compound	symmetry	functional	result
MgInBr3	Pnma	r2SCAN+rVV10	mean atoms-in-molecules (AIM) basin volume for Mg 5.9 Å3; mean atoms-in-molecules (AIM) basin volume for In 29.0 Å3; mean atoms-in-molecules (AIM) basin volume for Br 35.3 Å3
Ba2HgSbP	P2_1/m	r2SCAN+rVV10	mean atoms-in-molecules (AIM) basin volume for Ba 30.2 Å3; mean atoms-in-molecules (AIM) basin volume for Hg 31.3 Å3; mean atoms-in-molecules (AIM) basin volume for Sb 49.1 Å3; mean atoms-in-molecules (AIM) basin volume for P 35.2 Å3